With r²SCAN, we obtain for Au2ZrMg3 (Pmc2_1) a Zr 4d projected DOS at the Fermi level (states/eV per Zr atom) of 1.42 and an Au 5d projected DOS at the Fermi level (states/eV per Au atom) of 0.071.
With r²SCAN, we obtain for CrVGe (Pnma) a V 3d projected DOS at the Fermi level (states/eV per V atom) of 0.62, a Cr 3d projected DOS at the Fermi level (states/eV per Cr atom) of 0.36, a Ge 4s projected DOS at the Fermi level (states/eV per Ge atom) of 0.014 and a Ge 4p projected DOS at the Fermi level (states/eV per Ge atom) of 0.098.
With r²SCAN, we obtain for UZr3N4 (P2/c) a U 6d projected DOS at the Fermi level (states/eV per U atom) of 0.24, a U 5f projected DOS at the Fermi level (states/eV per U atom) of 1.97, a Zr 4d projected DOS at the Fermi level (states/eV per Zr atom) of 0.49 and a N 2p projected DOS at the Fermi level (states/eV per N atom) of 0.085.
With r²SCAN, we obtain for Ag3Pd6Sb (P2_1/m) a Pd 4d projected DOS at the Fermi level (states/eV per Pd atom) of 0.28, an Ag 4d projected DOS at the Fermi level (states/eV per Ag atom) of 0.054, a Sb 5s projected DOS at the Fermi level (states/eV per Sb atom) of 0.11 and a Sb 5p projected DOS at the Fermi level (states/eV per Sb atom) of 0.38.
With r²SCAN, we obtain for Cu2PSe4 (I-42m) a Cu 3d projected DOS at the Fermi level (states/eV per Cu atom) of 1.04, a P 3p projected DOS at the Fermi level (states/eV per P atom) of 0.047 and a Se 4p projected DOS at the Fermi level (states/eV per Se atom) of 1.10.
Calculations on IrNi (P4/mmm) with r²SCAN yield a Ni 3d projected DOS at the Fermi level (states/eV per Ni atom) of 0.60 and an Ir 5d projected DOS at the Fermi level (states/eV per Ir atom) of 0.99.
With r²SCAN, we obtain for Sc3Mg3IrGe2 (P-62m) a Sc 3d projected DOS at the Fermi level (states/eV per Sc atom) of 0.65, an Ir 5d projected DOS at the Fermi level (states/eV per Ir atom) of 0.28, a Ge 4s projected DOS at the Fermi level (states/eV per Ge atom) of 0.010 and a Ge 4p projected DOS at the Fermi level (states/eV per Ge atom) of 0.32.
With r²SCAN, we obtain for Ag3Mg4 (R-3) an Ag 4d projected DOS at the Fermi level (states/eV per Ag atom) of 0.023.
With r²SCAN, we obtain for ZnNi9Hf2 (P4/mmm) a Hf 5d projected DOS at the Fermi level (states/eV per Hf atom) of 0.19, a Ni 3d projected DOS at the Fermi level (states/eV per Ni atom) of 0.42 and a Zn 3d projected DOS at the Fermi level (states/eV per Zn atom) of 0.016.
Calculations on TaTi2Si2 (P4/mbm) with r²SCAN yield a Ti 3d projected DOS at the Fermi level (states/eV per Ti atom) of 0.64, a Ta 5d projected DOS at the Fermi level (states/eV per Ta atom) of 0.48 and a Si 3p projected DOS at the Fermi level (states/eV per Si atom) of 0.090.
Calculations on Rh3MgLa2As4 (P-4m2) with r²SCAN yield a La 5d projected DOS at the Fermi level (states/eV per La atom) of 0.30, a La 4f projected DOS at the Fermi level (states/eV per La atom) of 0.080, a Rh 4d projected DOS at the Fermi level (states/eV per Rh atom) of 0.52, an As 4s projected DOS at the Fermi level (states/eV per As atom) of 0.048 and an As 4p projected DOS at the Fermi level (states/eV per As atom) of 0.24.
Calculations on Al3Au4CuLa2 (P-4m2) with r²SCAN yield a La 5d projected DOS at the Fermi level (states/eV per La atom) of 0.87, a La 4f projected DOS at the Fermi level (states/eV per La atom) of 0.086, a Cu 3d projected DOS at the Fermi level (states/eV per Cu atom) of 0.11, an Au 5d projected DOS at the Fermi level (states/eV per Au atom) of 0.092 and an Al 3p projected DOS at the Fermi level (states/eV per Al atom) of 0.54.
With r²SCAN, we obtain for Ti6Al2N (I4/mmm) a Ti 3d projected DOS at the Fermi level (states/eV per Ti atom) of 1.15, an Al 3p projected DOS at the Fermi level (states/eV per Al atom) of 0.14 and a N 2p projected DOS at the Fermi level (states/eV per N atom) of 0.12.
With r²SCAN, we obtain for PtRh4B2 (Ima2) a Rh 4d projected DOS at the Fermi level (states/eV per Rh atom) of 1.43, a Pt 5d projected DOS at the Fermi level (states/eV per Pt atom) of 0.78 and a B 2p projected DOS at the Fermi level (states/eV per B atom) of 0.081.
Calculations on Ga8Ir2Eu (Pbam) with r²SCAN yield a Eu 5d projected DOS at the Fermi level (states/eV per Eu atom) of 0.13, a Eu 4f projected DOS at the Fermi level (states/eV per Eu atom) of 0.40, an Ir 5d projected DOS at the Fermi level (states/eV per Ir atom) of 0.17, a Ga 4s projected DOS at the Fermi level (states/eV per Ga atom) of 0.026 and a Ga 4p projected DOS at the Fermi level (states/eV per Ga atom) of 0.13.
Calculations on AlAg2Ca6 (Fmmm) with r²SCAN yield a Ca 3d projected DOS at the Fermi level (states/eV per Ca atom) of 0.49, an Ag 4d projected DOS at the Fermi level (states/eV per Ag atom) of 0.029 and an Al 3p projected DOS at the Fermi level (states/eV per Al atom) of 0.60.